Computed values

compound & space group & functional & remark & result \\
\hline
PdPtTe$_{10}$ & #2 & HSE & doubtful: the cells may differ in a second way, such as a distortion that only some of them made, so their differences needn't come from the stated change & volume of the unit cell 353.5 Å³; number of formula units Z 1; volume per atom 29.46 Å³ \\
NiCu5 & C2/m & MS2 & - & volume of the unit cell 133.4 Å³; number of atoms in the cell 12 \\